First-principles data

lutetium plutonium oxide Lu2PuO6 (space group Immm, No. 71) | r2SCAN | magnitude of ms(Pu) with SOC 2.01 μ_B
potassium thallium copper fluoride KTlCu2F6 (space group I422, No. 97) | r²SCAN+U | magnitude of ms(Cu) with SOC 0.78 μ_B
YCrTeO6 (space group P-31c, No. 163) | r²SCAN+U | magnitude of ms(Cr) with SOC 2.42 μ_B
HfZrCo2 (space group P4/mmm) | r2SCAN | magnitude of ms(Hf) with SOC 0.19 μ_B | magnitude of ms(Zr) with SOC 0.20 μ_B | magnitude of ms(Co) with SOC 1.47 μ_B | total spin moment M_spin with spin–orbit coupling (SOC) 1.96 μB per formula unit
FeTe3O7Cl (space group P21/c, No. 14) | r²SCAN+U+rVV10 | magnitude of ms(Fe) with SOC 3.83 μ_B
sodium scandium plutonium telluride Na3Sc2PuTe6 (space group C2/m, No. 12) | r²SCAN+rVV10 | magnitude of ms(Pu) with SOC 4.76 μ_B
actinium aluminum vanadium oxide Ac4Al3VO12 (space group Im-3m, No. 229) | r²SCAN+U | magnitude of ms(V) with SOC 1.51 μ_B | total spin moment M_spin with spin–orbit coupling (SOC) 2.00 μB per formula unit
Ag3WBr2Cl6 (space group C2/m, No. 12) | r²SCAN+U+rVV10 | magnitude of ms(W) with SOC 1.10 μ_B | total spin moment M_spin with spin–orbit coupling (SOC) 0.97 μB per formula unit
Ni2Pt intermetallic (space group P-1, No. 2) | r2SCAN | magnitude of ms(Ni) with SOC 0.87 μ_B | magnitude of ms(Pt) with SOC 0.35 μ_B | total spin moment M_spin with spin–orbit coupling (SOC) 1.93 μB per formula unit
thallium copper americium selenide TlCuAmSe3 (space group Cmcm, No. 63) | r²SCAN+rVV10 | magnitude of ms(Cu) with SOC 0.19 μ_B | magnitude of ms(Am) with SOC 5.55 μ_B | magnitude of ms(Se) with SOC 0.15 μ_B
sodium actinium uranium selenide Na3Ac2USe6 (space group C2/m, No. 12) | r²SCAN+rVV10 | magnitude of ms(U) with SOC 2.55 μ_B | total spin moment M_spin with spin–orbit coupling (SOC) 2.89 μB per formula unit
V2MnCoIr2Al2 (space group P-4m2, No. 115) | r2SCAN | magnitude of ms(V) with SOC 0.94 μ_B | magnitude of ms(Mn) with SOC 2.96 μ_B | magnitude of ms(Co) with SOC 1.58 μ_B | total spin moment M_spin with spin–orbit coupling (SOC) 0.40 μB per formula unit
rubidium bismuth plutonium sulfide Rb3BiPu3S8 (space group R-3m, No. 166) | r²SCAN+rVV10 | magnitude of ms(Pu) with SOC 4.32 μ_B | total spin moment M_spin with spin–orbit coupling (SOC) 13.55 μB per formula unit
scandium hafnium phosphide ScHf2P (space group Cmcm, No. 63) | r2SCAN | magnitude of ms(Sc) with SOC 0.18 μ_B | total spin moment M_spin with spin–orbit coupling (SOC) 0.76 μB per formula unit
Cs2AgPuI6 (space group C2/m) | r²SCAN+rVV10 | magnitude of ms(Pu) with SOC 4.74 μ_B | total spin moment M_spin with spin–orbit coupling (SOC) 4.86 μB per formula unit
CoPd12Au3 intermetallic (space group P4/mmm, No. 123) | r2SCAN | magnitude of ms(Co) with SOC 2.33 μ_B | total spin moment M_spin with spin–orbit coupling (SOC) 4.50 μB per formula unit
K2TcI6 (space group P21/c) | r²SCAN+rVV10 | magnitude of ms(Tc) with SOC 2.35 μ_B
potassium magnesium uranium telluride K2MgUTe4 (space group P2/m, No. 10) | r²SCAN+rVV10 | magnitude of ms(U) with SOC 2.07 μ_B | total spin moment M_spin with spin–orbit coupling (SOC) 1.93 μB per formula unit
sodium thallium copper fluoride NaTlCu2F8 (space group I422, No. 97) | r²SCAN+U | magnitude of ms(Cu) with SOC 0.79 μ_B
PtV3O9 (space group C2/c) | r2SCAN | magnitude of ms(Pt) with SOC 0.20 μ_B | magnitude of ms(V) with SOC 0.18 μ_B | total spin moment M_spin with spin–orbit coupling (SOC) 0.96 μB per formula unit
MnVSb2O8 (space group Cmmm, No. 65) | r²SCAN+U | magnitude of ms(Mn) with SOC 3.39 μ_B | magnitude of ms(V) with SOC 1.52 μ_B
La3YSn2 intermetallic (space group Ibam, No. 72) | r2SCAN | magnitude of ms(Y) with SOC 0.50 μ_B | total spin moment M_spin with spin–orbit coupling (SOC) 3.68 μB per formula unit
cesium thallium molybdenum bromide CsTl2MoBr6 (space group P21/c, No. 14) | r²SCAN+U+rVV10 | magnitude of ms(Mo) with SOC 2.31 μ_B | total spin moment M_spin with spin–orbit coupling (SOC) 3.00 μB per formula unit
cesium thallium vanadium bromide Cs3TlV2Br9 (space group C2/m, No. 12) | r²SCAN+U+rVV10 | magnitude of ms(V) with SOC 2.22 μ_B
iron indium uranium sulfide FeInUS3 (space group Cmcm, No. 63) | r2SCAN | magnitude of ms(Fe) with SOC 3.01 μ_B | magnitude of ms(U) with SOC 1.92 μ_B | total spin moment M_spin with spin–orbit coupling (SOC) 1.10 μB per formula unit
Tl2HgPaI6 (space group R3) | r²SCAN+rVV10 | magnitude of ms(Pa) with SOC 0.95 μ_B | total spin moment M_spin with spin–orbit coupling (SOC) 0.94 μB per formula unit
rubidium lithium americium oxide RbLiAmO3 (space group Cmcm, No. 63) | r2SCAN | magnitude of ms(Am) with SOC 4.53 μ_B | total spin moment M_spin with spin–orbit coupling (SOC) 4.84 μB per formula unit
lanthanum manganese gold germanide LaMnAuGe2 (space group I-4m2, No. 119) | r2SCAN | magnitude of ms(Mn) with SOC 3.92 μ_B | total spin moment M_spin with spin–orbit coupling (SOC) 4.15 μB per formula unit
CrCmO4 (space group I4122) | r²SCAN+U | magnitude of ms(Cr) with SOC 0.89 μ_B | magnitude of the Cm spin magnetic moment with spin-orbit coupling 6.23 μ_B | total spin moment M_spin with spin–orbit coupling (SOC) 7.83 μB per formula unit
cesium chromium iodide Cs3Cr2I9 (space group R-3c, No. 167) | r²SCAN+U+rVV10 | magnitude of ms(Cr) with SOC 3.18 μ_B
cesium cobalt americium selenide CsCoAmSe3 (space group Cmcm, No. 63) | r²SCAN+rVV10 | magnitude of ms(Co) with SOC 2.32 μ_B | magnitude of ms(Am) with SOC 5.67 μ_B | magnitude of ms(Se) with SOC 0.14 μ_B
cesium lanthanum cobalt iodide Cs2La10Co2I17 (space group C2/m, No. 12) | r²SCAN+rVV10 | magnitude of ms(Co) with SOC 0.26 μ_B